r²SCAN+rVV10 run on B1 Mg1 in R-3m finished: Drude plasma frequency for E ∥ a = 6.15 eV, unscreened plasma frequency along b = 6.15 eV, Drude plasma frequency for E ∥ c = 5.00 eV, max. eigenvalue of the ω_p tensor = 6.15 eV